- SrCo2P2 (#154): SevenNet-l3i5 (machine-learned potential) lowest optical phonon at the zone centre (negative if imaginary) 94.55 cm⁻¹
- ScAlN2 (C2/m): PET-MAD-S 1.6 (machine-learned potential) lowest optical phonon at the zone centre (negative if imaginary) 207.8 cm⁻¹
- TiMo3CN (#44): DFT (PBEsol) lowest optical phonon at the zone centre (negative if imaginary) 155.8 cm⁻¹, electron-phonon coupling constant λ 0.491, electrons' mean free path at 300 K 4.185 nm
- Zn5S3SeTe (#160): DFT (PBEsol) lowest optical phonon at the zone centre (negative if imaginary) 34.87 cm⁻¹, mean lattice thermal conductivity at 300 K 9.081 W/(m K), lattice thermal conductivity across the c axis at 300 K 10.49 W/(m K), mean lattice thermal conductivity at 300 K with a single isotope of each element 9.424 W/(m K)
- HfTiMoPt (#99): MACE-MPA-0 (machine-learned potential) lowest optical phonon at the zone centre (negative if imaginary) 91.46 cm⁻¹
- CoSn2 (#140), +2.4% uniaxial strain along [100]: HSE06 hybrid DFT lowest optical phonon at the zone centre (negative if imaginary) 99.04 cm⁻¹
- Cd2Zn2S3Se (Cmm2): DFT-LDA lowest optical phonon at the zone centre (negative if imaginary) 52.84 cm⁻¹
- Sn4PbGeSi2 (#8): DFT (PBEsol) lowest optical phonon at the zone centre (negative if imaginary) 18.62 cm⁻¹
- Nb5Cr (#65): HSE06 hybrid DFT lowest optical phonon at the zone centre (negative if imaginary) 120.8 cm⁻¹
- InBr2I (#2), at 2 GPa: HSE06+D3(BJ) lowest optical phonon at the zone centre (negative if imaginary) 41.64 cm⁻¹
- AgCu2SbTe4 (#121): DFT (PBEsol) lowest optical phonon at the zone centre (negative if imaginary) 39.03 cm⁻¹
- In4BiSb3 (P-43m): DFT-LDA lowest optical phonon at the zone centre (negative if imaginary) 30.95 cm⁻¹
- CsRb2I3 (#164): HSE06 hybrid DFT lowest optical phonon at the zone centre (negative if imaginary) 33.13 cm⁻¹
- Al5PSb4 (#44): PET-MAD-S 1.6 (machine-learned potential) lowest optical phonon at the zone centre (negative if imaginary) 54.56 cm⁻¹, mean lattice thermal conductivity at 300 K 23.52 W/(m K), mean lattice thermal conductivity at 300 K with a single isotope of each element 23.89 W/(m K)
- Ti3TaSe6Te2 (#10), on the lattice of Hf3TaSe6Te2: r²SCAN+rVV10 lowest optical phonon at the zone centre (negative if imaginary) -32.24 cm⁻¹
- Mn2CoGe (#216), -0.75% uniaxial strain along [001]: r2SCAN meta-GGA lowest optical phonon at the zone centre (negative if imaginary) 154.1 cm⁻¹
- LiHg2GaTe4 (#82): r2SCAN meta-GGA lowest optical phonon at the zone centre (negative if imaginary) 26.01 cm⁻¹
- CrCu3 (#221): rVV10 (remark: not the ground state) lowest optical phonon at the zone centre (negative if imaginary) 159.8 cm⁻¹
- Ga2PAs (#156), on the lattice of In2PAs: DFT (PBEsol) lowest optical phonon at the zone centre (negative if imaginary) 55.11 cm⁻¹
- BaB2GeO6 (#148): DFT (PBEsol) lowest optical phonon at the zone centre (negative if imaginary) 100.8 cm⁻¹, mean electronic relative permittivity 3.338, mean lattice thermal conductivity at 300 K 5.586 W/(m K), lattice thermal conductivity across the c axis at 300 K 6.770 W/(m K), lattice thermal conductivity along the c axis at 300 K 3.217 W/(m K), mean lattice thermal conductivity at 300 K with a single isotope of each element 5.649 W/(m K)
- LaHCl2 (#160): HSE06+D3 lowest optical phonon at the zone centre (negative if imaginary) 146.6 cm⁻¹
- open-framework Si (Si24), +1% biaxial strain in the (010) plane: GFN1-xTB (tight binding) lowest optical phonon at the zone centre (negative if imaginary) 49.07 cm⁻¹
- KIF2 (#194), +1.5% biaxial strain in the (10-10) plane: HSEsol lowest optical phonon at the zone centre (negative if imaginary) -26.07 cm⁻¹
- ZrMo2O8 (#31), +2% uniaxial strain along [001]: DFT (PBEsol) lowest optical phonon at the zone centre (negative if imaginary) 30.49 cm⁻¹, mean electronic relative permittivity 3.734, long-wavelength refractive index (mean over directions) 1.932